First-principles data

We ran r²SCAN on Pd2MnIn (space group Fm-3m) and found that its DOS at E_F is 0.41 per eV per atom. When La2Ni4PdSb3 (space group P-4m2) is calculated with r²SCAN, the DOS at E_F is 0.63 per eV per atom. We ran r²SCAN on Al6 Sc5 Ti1 (space group Immm) and found that its DOS at E_F is 0.44 per eV per atom. When MgCuP (space group P-62m) is calculated with r²SCAN, the DOS at E_F is 0.006 per eV per atom. When Be1 Fe2 W1 (space group Fm-3m) is calculated with r²SCAN, the DOS at E_F is 0.34 per eV per atom. We ran r²SCAN on Y2Sc2C2N (space group C2/m) and found that its DOS at E_F is 0.091 per eV per atom. We ran r²SCAN on Ba1 P4 Rh2 (space group I4/mmm) and found that its DOS at E_F is 0.45 per eV per atom. We ran r²SCAN on Mg5RhPd4 (space group P4/mmm) and found that its DOS at E_F is 0.27 per eV per atom. We ran r²SCAN on Al2 Cu1 Pd9 (space group P4/mmm) and found that its DOS at E_F is 0.90 per eV per atom. When Ag1 Mg8 Pt2 (space group C2/m) is calculated with r²SCAN, the DOS at E_F is 0.33 per eV per atom. When Ni3Zn2 (space group Fdd2) is calculated with r²SCAN, the DOS at E_F is 0.62 per eV per atom. When Rh1 Sc1 Zr2 (space group P4mm) is calculated with r²SCAN, the DOS at E_F is 0.76 per eV per atom. When Mo7 Ta3 (space group C2/m) is calculated with r²SCAN, the DOS at E_F is 0.46 per eV per atom. When Ta4 Ti1 W3 (space group Pmmm) is calculated with r²SCAN, the DOS at E_F is 0.84 per eV per atom. We ran r²SCAN on Cu1 La2 N1 Ru1 (space group P4/mmm) and found that its DOS at E_F is 0.39 per eV per atom. When LaYMg14 (space group Amm2) is calculated with r²SCAN, the DOS at E_F is 0.53 per eV per atom.